Ni$_4$O$_5$ in C2/m by r²SCAN => total magnetic moment per atom 0.2 μB per atom
ScSn$_3$ in Cmcm by r²SCAN => total magnetic moment per atom 0.0 μB per atom